Computed values

1. Ti3CrCo4Si4 (titanium chromium cobalt silicide) (No. 26): r2SCAN conventional cell volume 302.6 Å³, number of atoms in the cell 24
2. NaAlP2Se6 (No. 5): LDA cell volume V 459.9 Å³, number of formula units Z 2
3. Zr-Fe-Zn compound Zr8Fe2Zn (No. 12): r2SCAN cell volume 440.9 Å³, number of atoms in the cell 22
4. Ti-Mn-Cr compound Ti3Mn4Cr (No. 229): PBEsol volume of the unit cell 194.0 Å³, number of atoms in the cell 16
5. HTaO3 (No. 167): PBEsol conventional cell volume (hexagonal axes, 30 atoms) 267.1 Å³
6. Hf3Zn (Pm-3m): PBEsol volume of the unit cell 76.75 Å³, number of formula units Z 1
7. Mg2ScTiIr2Zn2 (No. 115): PBEsol conventional cell volume 124.5 Å³, number of atoms in the cell 8, volume per atom 15.56 Å³
8. calcium titanium oxide (No. 148): PBEsol unit-cell volume (hexagonal axes) 358.4 Å³, number of formula units Z 6
9. CsI (Fm-3m): PET-OMAD-S (machine-learned potential) unit cell volume (Z = 4) 444.4 Å³, volume per atom 55.55 Å³
10. GaAlSb2 (Cm): MACE-MPA-0 (machine-learned potential) unit-cell volume (8 atoms) 191.7 Å³
11. Hf3NiSb7 (hafnium nickel antimonide) (No. 62): r2SCAN cell volume V (Z = 4) 991.3 Å³
12. Dy-Pd-Sn compound DyPdSn (No. 62): r2SCAN unit-cell volume (Z = 4) 262.7 Å³